Calculated properties

At the PBEsol with spin–orbit coupling level, LaYPd<sub>4</sub>Sn<sub>2</sub> (P-6m2, hexagonal) shows a Fermi velocity v<sub>F</sub> (rms) of 0.56 ×10⁶ m/s, an electron–phonon coupling-weighted log-average phonon energy ħω_log of 10 meV, a coupling-weighted RMS phonon energy of 12 meV, an electron-phonon coupling constant λ times mean square phonon energy of 58 meV², a λ-weighted median phonon energy of 10 meV and a phonon cutoff energy of 24 meV.
According to PBEsol with spin–orbit coupling, ZrAgSn<sub>2</sub> (P4/nmm, tetragonal) has a Fermi velocity v<sub>F</sub> (rms) of 0.49 ×10⁶ m/s, an electron–phonon coupling-weighted log-average phonon energy ħω_log of 14 meV, a coupling-weighted RMS phonon energy of 16 meV, an electron-phonon coupling constant λ times mean square phonon energy of 100 meV², a λ-weighted median phonon energy of 16 meV and a phonon cutoff energy of 24 meV.